DFT results

PBEsol+DMFT run on LaMnO3 (space group Imma) finished: maximum dynamically screened moment of a d shell in the paramagnetic state = 3.855 Bohr magnetons, highest instantaneous on-site magnetic moment of the d electrons = 3.990 Bohr magnetons
r2SCAN run on Sc3As2Se (space group Immm) finished: EFG tensor eigenvalue V_zz for As = 0.96 ×10²¹ V/m², η of the EFG at As = 0.39, magnitude of C_Q(As) = 7.21 MHz, highest nuclear quadrupole resonance frequency of arsenic = 3.70 MHz, EFG tensor eigenvalue V_zz for Se = -1.45 ×10²¹ V/m², η of the EFG at Se = 0.10
r2SCAN run on NaCu4As2 (space group R-3m) finished: compression modulus = 62 GPa
vdW-DF2 run on Li2ZnGe (space group F-43m) finished: formation energy = -0.31 eV per atom